Calculated properties

We ran DFT (PBEsol) on AuCu3-type MgPd3 and found that its unit cell volume (4 atoms) is 59.58 Å³. When Ge1 O8 Sn3 in No. 3 is calculated with LAK, the cell volume is 135.9 Å³ and the number of formula units Z is 1. When Li2 O4 Rb2 Th1 in No. 12 is calculated with HSE12, the cell volume (Z = 2) is 290.7 Å³. When B7 Bi3 P2 Sb2 in No. 160 is calculated with PBEsol0, the volume of the unit cell (hexagonal axes) is 699.6 Å³, the number of atoms in the cell is 42 and the volume per atom is 16.66 Å³. When CoTiO3 in R-3 is calculated with HSE06+D3 (remark: D3 may have made this false), the volume of the unit cell (hexagonal axes) is 301.2 Å³, the number of formula units Z is 6 and the volume per atom is 10.04 Å³. We ran PET-MAD-S 1.6 (machine-learned potential) on HfTiCN in Pmma and found that its unit cell volume is 88.29 Å³, its number of atoms in the cell is 8 and its volume per atom is 11.04 Å³. We ran PET-OMat-S (machine-learned potential) on Fe1 Mn1 Ti1 V1 in No. 99 and found that its cell volume V is 49.52 Å³, its number of formula units Z is 1 and its volume per atom is 12.38 Å³. We ran DFT (r2SCAN) on Pd1 Rh1 Sc2 in No. 71 and found that its unit cell volume is 137.6 Å³ and its number of atoms in the cell is 8. When Ge1 Rh3 Zn2 in No. 63 is calculated with DFT (r2SCAN), the volume of the conventional unit cell is 321.1 Å³, the number of formula units Z is 4 and the volume per atom is 13.38 Å³. We ran DFT (r2SCAN) on Cu2 Li1 Sn1 in No. 194 and found that its cell volume V is 119.8 Å³ and its number of formula units Z is 2. We ran rev-vdW-DF2 on Hf1 Nb1 S6 V1 in No. 146 and found that its volume of the unit cell (hexagonal axes) is 523.4 Å³, its number of formula units Z is 3 and its volume per atom is 19.39 Å³. We ran DFT (PBEsol) on Ge3 La4 O2 Sn1 Y4 in No. 38 and found that its unit-cell volume is 676.5 Å³, its number of formula units Z is 2 and its volume per atom is 24.16 Å³. We ran LAK on Cs2AgBiCl6 double perovskite in Fm-3m and found that its unit cell volume (Z = 4) is 1298 Å³ and its volume per atom is 32.45 Å³. When Bi2 Mn1 O6 Sn1 in No. 146 is calculated with r2SCAN+U, the unit cell volume (hexagonal axes, 30 atoms) is 418.2 Å³ and the volume per atom is 13.94 Å³. We ran GFN1-xTB (tight binding) on Be4 Se1 Te3 in No. 38 and found that its unit cell volume (16 atoms) is 343.8 Å³. We ran DFT (PBE) on Al1 In1 O3 in No. 12 and found that its unit cell volume (20 atoms) is 225.4 Å³. We ran SevenNet-0 (machine-learned potential) on SiC in P-6m2 and found that its unit cell volume (Z = 1) is 16.06 Å³. When Hf1 O4 Sn1 in No. 65 is calculated with PET-MAD-S 1.6 (machine-learned potential), the unit-cell volume is 147.9 Å³, the number of formula units Z is 2 and the volume per atom is 12.32 Å³. When TiSiO4 (titanium orthosilicate) in No. 88 is calculated with MACE-MPA-0+D3(BJ) (machine-learned potential), the unit cell volume (24 atoms) is 213.1 Å³ and the volume per atom is 8.878 Å³. We ran SevenNet-l3i5 (machine-learned potential) on Co4 Nb1 P4 Ta3 in No. 6 and found that its conventional cell volume is 153.6 Å³, its number of formula units Z is 1 and its volume per atom is 12.80 Å³. When ZrO2 in P42/nmc is calculated with RPBE, the cell volume (6 atoms) is 71.40 Å³. We ran PET-OMAD-S (machine-learned potential) on Mg1 Se3 Zn2 in No. 44 and found that its cell volume V (Z = 2) is 283.1 Å³ and its volume per atom is 23.59 Å³. When Be1 Hg2 Te5 Zn2 in No. 160 is calculated with DFT (PBEsol), the cell volume V (hexagonal axes) is 878.5 Å³, the number of formula units Z is 3 and the volume per atom is 29.28 Å³. We ran DFT (PBEsol) on RbKLiSb in P-6m2 and found that its unit cell volume is 281.5 Å³ and its number of formula units Z is 2. We ran WC on Rh2 S6 Sr1 in No. 162 and found that its volume of the unit cell is 177.7 Å³ and its number of atoms in the cell is 9. When Sr2TeCl2 in P-3m1 is calculated with DFT (r2SCAN), the cell volume is 161.1 Å³, the number of atoms in the cell is 5 and the volume per atom is 32.21 Å³. We ran SCAN+rVV10 on S1 Se1 Te4 Zr2 in No. 6 (remark: doubtful: the cells may differ in a second way, such as a distortion that only some of them made, so their differences needn't come from the stated change) and found that its unit cell volume (8 atoms) is 215.0 Å³. We ran r2SCAN+D3(BJ) on NbSn2S6 in P-31m and found that its unit cell volume is 202.9 Å³ and its number of atoms in the cell is 9. We ran DFT (PBEsol) on Cd2 Mg1 Se1 Te2 in No. 44 and found that its conventional cell volume is 379.1 Å³, its number of atoms in the cell is 12 and its volume per atom is 31.59 Å³. When La1 Y2 Zr1 in No. 160 is calculated with DFT (r2SCAN), the conventional cell volume (hexagonal axes) is 374.5 Å³ and the number of atoms in the cell is 12. We ran PET-OMat-S (machine-learned potential) on In5Al2As7 in R3m and found that its volume of the conventional unit cell (hexagonal axes, Z = 3) is 1168 Å³. When rock-salt CrN in Fm-3m is calculated with PBE+D2 (remark: not the ground state; doubtful), the unit cell volume is 70.28 Å³, the number of formula units Z is 4 and the volume per atom is 8.786 Å³.